First-principles data

TbBO3 (Ama2) / r2SCAN shifted to the HSE06 gap (remark: 4f levels left out) / E_onset (direct absorption, α = 1/μm) 7.03 eV / calculated absorption threshold measured from the band-gap energy 0.79 eV / E_onset (direct absorption, α = 10/μm) 7.57 eV / direct-transition absorption coefficient α(589 nm) 0.00 per μm / photovoltaic efficiency limit of a 0.5 μm film from direct optical transitions 0.0 %
C5H12MnN2O9 (P-1, No. 2) / r2SCAN+U+rVV10 shifted to the HSE06 gap / E_onset (direct absorption, α = 1/μm) 3.77 eV / calculated absorption threshold measured from the band-gap energy 0.08 eV / E_onset (direct absorption, α = 10/μm) 5.20 eV / direct-transition absorption coefficient α(589 nm) 0.00 per μm / photovoltaic efficiency limit of a 0.5 μm film from direct optical transitions 0.3 %
Mg(BF4)2 (C2/m) / r2SCAN+rVV10 shifted to the HSE06 gap / E_onset (direct absorption, α = 1/μm) 11.12 eV / calculated absorption threshold measured from the band-gap energy 0.34 eV / E_onset (direct absorption, α = 10/μm) 11.88 eV / direct-transition absorption coefficient α(589 nm) 0.00 per μm / photovoltaic efficiency limit of a 0.5 μm film from direct optical transitions 0.0 %
Rb2K3TcO6 (C2/m, No. 12) / r2SCAN shifted to the HSE06 gap / E_onset (direct absorption, α = 1/μm) 3.11 eV / calculated absorption threshold measured from the band-gap energy 0.27 eV / E_onset (direct absorption, α = 10/μm) 3.45 eV / direct-transition absorption coefficient α(589 nm) 0.00 per μm / photovoltaic efficiency limit of a 0.5 μm film from direct optical transitions 3.4 %
CoTi3Sn2(PO4)6 (P1) / r2SCAN+U shifted to the HSE06 gap / E_onset (direct absorption, α = 1/μm) 3.27 eV / calculated absorption threshold measured from the band-gap energy 0.04 eV / E_onset (direct absorption, α = 10/μm) 4.10 eV / direct-transition absorption coefficient α(589 nm) 0.00 per μm / photovoltaic efficiency limit of a 0.5 μm film from direct optical transitions 1.9 %
C12H24N10O8Zn (P-1, No. 2) / r2SCAN+rVV10 shifted to the HSE06 gap / E_onset (direct absorption, α = 1/μm) 4.21 eV / calculated absorption threshold measured from the band-gap energy 0.01 eV / E_onset (direct absorption, α = 10/μm) 4.22 eV / direct-transition absorption coefficient α(589 nm) 0.00 per μm / photovoltaic efficiency limit of a 0.5 μm film from direct optical transitions 0.0 %
Sn2Cl3F (C2/m, No. 12) / r2SCAN+rVV10 shifted to the HSE06 gap / E_onset (direct absorption, α = 1/μm) 3.53 eV / calculated absorption threshold measured from the band-gap energy 0.27 eV / E_onset (direct absorption, α = 10/μm) 4.07 eV / direct-transition absorption coefficient α(589 nm) 0.00 per μm / photovoltaic efficiency limit of a 0.5 μm film from direct optical transitions 1.1 %
Cs3Mn2Br2Cl5 (I4/mmm) / r2SCAN+U+rVV10 shifted to the HSE06 gap / E_onset (direct absorption, α = 1/μm) 5.43 eV / calculated absorption threshold measured from the band-gap energy 0.26 eV / E_onset (direct absorption, α = 10/μm) 5.74 eV / direct-transition absorption coefficient α(589 nm) 0.00 per μm / photovoltaic efficiency limit of a 0.5 μm film from direct optical transitions 0.0 %